SSe$_3$SnZr (space group P1) by HSE06+D3(BJ) → unit-cell volume 143.4 Å³, number of atoms in the cell 6
ClHK$_6$S$_2$ (space group C2) by DFT (PBE) → unit cell volume (Z = 2) 794.0 Å³, volume per atom 39.70 Å³
CaMgFe4O6 (space group C2/m) by hybrid DFT (HSE06) → unit cell volume (24 atoms) 253.7 Å³, volume per atom 10.57 Å³
CrFeN$_4$ScY (space group C2/m) by DFT (r2SCAN) → cell volume V 351.4 Å³, number of atoms in the cell 32